zinc-blende BeTe(100)/orthorhombic PdP2O6(010) by r2SCAN+rVV10 → minimum interfacial distance 1.49 angstrom
orthorhombic Ir2Si(001)/tetragonal Ba4Sb2O(001) by r2SCAN+rVV10 → minimum interfacial distance 2.72 angstrom, interfacial dipole 2.32 eV
C2/m MgMoO4(110) on Fd-3m Si(111) by r2SCAN+rVV10 → minimum interfacial distance 1.71 angstrom
orthorhombic Ta5B6(010)/hexagonal AlN(10-10) by r2SCAN+rVV10 → minimum interfacial distance 1.57 angstrom
TaN(11-20) [P-62m]/tetragonal MnO2(100) by r2SCAN+rVV10 → minimum interfacial distance 1.94 angstrom
TaN(10-10) [P-62m]/monoclinic LuNbO4(110) by r2SCAN+rVV10 → minimum interfacial distance 1.92 angstrom, interfacial dipole 0.91 eV
fcc Al(111)/hexagonal WSe2(0001) by r2SCAN+rVV10 → minimum interfacial distance 3.38 angstrom, interfacial dipole -0.149 eV
tetragonal Mo3B2(201)/cubic GeTe(110) by r2SCAN+rVV10 → minimum interfacial distance 2.53 angstrom, interfacial dipole 0.04 eV
P6/mmm YCu5(11-21) on C2/m Al2O3(100) by r2SCAN+rVV10 → minimum interfacial distance 2.10 angstrom, interfacial dipole 0.761 eV
hexagonal Re(10-10)/cubic BP(100) by r2SCAN+rVV10 → minimum interfacial distance 2.14 angstrom, interfacial dipole 0.185 eV
fcc Pt(111)/tetragonal NbP(001) by r2SCAN+rVV10 → minimum interfacial distance 2.58 angstrom
trigonal SiO2(10-10)/wolframite NiWO4(120) by r2SCAN+rVV10 → minimum interfacial distance 1.57 angstrom